YZnPO (R$\bar{3}$m) by r²SCAN => Pugh's ductility index (B/G) 1.75, longitudinal speed of sound 6.12 km/s, shear sound velocity 3.49 km/s, average speed of sound 3.87 km/s, characteristic Debye temperature Θ 454 K, amorphous limit of the lattice thermal conductivity 1.1 W m⁻¹ K⁻¹
Y$_{4}$InGa$_{3}$ (Pmm2) by r²SCAN (remark: metallic, and in good metals electrons carry most of the heat) => Pugh's ductility index (B/G) 1.54, longitudinal speed of sound 4.79 km/s, shear sound velocity 2.83 km/s, average speed of sound 3.13 km/s, characteristic Debye temperature Θ 319 K, amorphous limit of the lattice thermal conductivity 0.68 W m⁻¹ K⁻¹
Ti$_{8}$NiAg$_{3}$ (P4/mmm) by r²SCAN (remark: metallic, and in good metals electrons carry most of the heat) => Pugh's ductility index (B/G) 2.35, longitudinal speed of sound 5.56 km/s, shear sound velocity 2.89 km/s, average speed of sound 3.24 km/s, characteristic Debye temperature Θ 379 K, amorphous limit of the lattice thermal conductivity 0.98 W m⁻¹ K⁻¹
ZnC2O4 (P21/c) by r²SCAN => Pugh's ductility index (B/G) 1.56, longitudinal speed of sound 5.39 km/s, shear sound velocity 3.17 km/s, average speed of sound 3.51 km/s, characteristic Debye temperature Θ 479 K, amorphous limit of the lattice thermal conductivity 1.4 W m⁻¹ K⁻¹
Ag7Ga2 (P-31m) by r²SCAN (remark: metallic, and in good metals electrons carry most of the heat) => Pugh's ductility index (B/G) 4.13, longitudinal speed of sound 3.66 km/s, shear sound velocity 1.57 km/s, average speed of sound 1.77 km/s, characteristic Debye temperature Θ 205 K, amorphous limit of the lattice thermal conductivity 0.57 W m⁻¹ K⁻¹
ScNbZn$_{6}$ (P4/mmm) by r²SCAN (remark: metallic, and in good metals electrons carry most of the heat) => Pugh's ductility index (B/G) 1.87, longitudinal speed of sound 5.06 km/s, shear sound velocity 2.83 km/s, average speed of sound 3.15 km/s, characteristic Debye temperature Θ 375 K, amorphous limit of the lattice thermal conductivity 0.96 W m⁻¹ K⁻¹
BiMgFe2O6 (R3) by r²SCAN+U => Pugh's ductility index (B/G) 2.22, longitudinal speed of sound 6.28 km/s, shear sound velocity 3.33 km/s, average speed of sound 3.72 km/s, characteristic Debye temperature Θ 494 K, amorphous limit of the lattice thermal conductivity 1.4 W m⁻¹ K⁻¹
Ba$_{2}$Pt$_{3}$InGa$_{4}$ (P$\bar{4}$m2) by r²SCAN (remark: metallic, and in good metals electrons carry most of the heat) => Pugh's ductility index (B/G) 4.03, longitudinal speed of sound 3.40 km/s, shear sound velocity 1.47 km/s, average speed of sound 1.66 km/s, characteristic Debye temperature Θ 177 K, amorphous limit of the lattice thermal conductivity 0.45 W m⁻¹ K⁻¹
BaIn$_{2}$GaGe (Imm2) by r²SCAN (remark: metallic, and in good metals electrons carry most of the heat) => Pugh's ductility index (B/G) 2.33, longitudinal speed of sound 3.39 km/s, shear sound velocity 1.77 km/s, average speed of sound 1.98 km/s, characteristic Debye temperature Θ 197 K, amorphous limit of the lattice thermal conductivity 0.43 W m⁻¹ K⁻¹
MgIrZn$_{4}$ (P6/mmm) by r²SCAN (remark: metallic, and in good metals electrons carry most of the heat) => Pugh's ductility index (B/G) 1.82, longitudinal speed of sound 4.67 km/s, shear sound velocity 2.63 km/s, average speed of sound 2.92 km/s, characteristic Debye temperature Θ 358 K, amorphous limit of the lattice thermal conductivity 0.93 W m⁻¹ K⁻¹
SrAg$_{2}$CoF$_{8}$ (P1) by r²SCAN+U => Pugh's ductility index (B/G) 3.35, longitudinal speed of sound 4.09 km/s, shear sound velocity 1.89 km/s, average speed of sound 2.13 km/s, characteristic Debye temperature Θ 264 K, amorphous limit of the lattice thermal conductivity 0.76 W m⁻¹ K⁻¹
CaAu$_{4}$Ge$_{2}$ (C2/m) by r²SCAN (remark: metallic, and in good metals electrons carry most of the heat) => Pugh's ductility index (B/G) 3.45, longitudinal speed of sound 3.27 km/s, shear sound velocity 1.50 km/s, average speed of sound 1.69 km/s, characteristic Debye temperature Θ 183 K, amorphous limit of the lattice thermal conductivity 0.46 W m⁻¹ K⁻¹